Compound & Space group & Theory & Result \\
\hline
ordered Cu$_2$Sn$_{0.5}$Ge$_{0.5}$ & Cmcm & DFT-PBEsol & volumetric mass density 8.69 g/cm3; energy relative to competing phases 19 meV per atom; density of states at the Fermi energy 0.34 per eV per atom \\
TaMnAl & Imma & DFT (r2SCAN) & volumetric mass density 9.72 g/cm3; energy relative to competing phases -23 meV per atom; cohesive energy 5.24 eV atom⁻¹; density of states at the Fermi energy 0.25 per eV per atom \\